Within r²SCAN, marcasite-type FeSe2 (Pnnm) is found to have a cell volume V (Z = 2) of 98.65 Å³ and a volume per atom of 16.44 Å³.
CaSnO3 (calcium tin oxide) (Imma) was studied in r²SCAN, where its cell volume V (20 atoms) equals 250.4 Å³.
Within PBE, TaTi3Si4 (Pmmm) is found to have a cell volume V of 120.3 Å³ and a number of atoms in the cell of 8.
Within PET-MAD-S 1.6+D3(BJ) (machine-learned potential), wurtzite ZnSe (P63mc) is found to have a cell volume V of 89.54 Å³ and a number of formula units Z of 2.
ZrMn6Al3As3 (zirconium manganese aluminum arsenide) (P-6m2) was studied in PBEsol, where its cell volume V (13 atoms) equals 178.8 Å³.
Within PET-OMAD-S (machine-learned potential), TaIrSi (tantalum iridium silicide) (Pnma) is found to have a cell volume V (12 atoms) of 174.5 Å³.
Within r²SCAN, intermetallic Sc2Ni4Ga3 (Cmce) is found to have a cell volume V of 510.1 Å³, a number of formula units Z of 4 and a volume per atom of 14.17 Å³.
Within optB86b-vdW, CsAs4O6I (P6/mmm) is found to have a cell volume V of 238.1 Å³, a number of atoms in the cell of 12 and a volume per atom of 19.84 Å³.